r2SCAN+rVV10 with HSE06 band edges predicts that the Li_Zn defect in ZnSnSbAs in #9 has a (0/1−) thermodynamic transition level above the valence band edge of 0.01 eV and a (0/1−) thermodynamic transition level below the conduction band edge of 0.50 eV.
r2SCAN with HSE06 band edges gives the O_N defect in ScWN3 in #161 a (1+/0) thermodynamic transition level above the valence band edge of 2.44 eV and a (1+/0) thermodynamic transition level below the conduction band edge of 0.00 eV.
r2SCAN with HSE06 band edges predicts that the As_Si defect in chalcopyrite MgSiAs2 in #122 has a (1+/0) thermodynamic transition level above the valence band edge of 1.19 eV, a (1+/0) thermodynamic transition level below the conduction band edge of 0.62 eV, a (0/1−) thermodynamic transition level above the valence band edge of 1.62 eV and a (0/1−) thermodynamic transition level below the conduction band edge of 0.19 eV.
HSE predicts that the Al_Mg defect in ordered Mg0.25Cd0.25Zn0.5Se in #121 has a (1+/0) thermodynamic transition level above the valence band edge of 2.40 eV and a (1+/0) thermodynamic transition level below the conduction band edge of 0.03 eV.
DD-RSH-CAM gives the v_Ag defect in AgAl3As2Te2 in #115 a (0/1−) thermodynamic transition level above the valence band edge of 0.09 eV and a (0/1−) thermodynamic transition level below the conduction band edge of 1.63 eV.
HSE gives the Si_Zn defect in ZnSiSb2 in #122 a (2+/1+) thermodynamic transition level above the valence band edge of 0.69 eV, a (2+/1+) thermodynamic transition level below the conduction band edge of 0.49 eV, a (1+/0) thermodynamic transition level above the valence band edge of 0.74 eV and a (1+/0) thermodynamic transition level below the conduction band edge of 0.44 eV.
r2SCAN with HSE06 band edges gives the Al_Mg defect in MgZn2S3 in #44 a (1+/0) thermodynamic transition level above the valence band edge of 3.64 eV, a (1+/0) thermodynamic transition level below the conduction band edge of 0.05 eV, a (0/1−) thermodynamic transition level above the valence band edge of 3.67 eV and a (0/1−) thermodynamic transition level below the conduction band edge of 0.02 eV.
HSE gives the Si_Ga defect in stannite-type CuZn2GaS4 a (1+/0) thermodynamic transition level above the valence band edge of 2.60 eV and a (1+/0) thermodynamic transition level below the conduction band edge of 0.03 eV.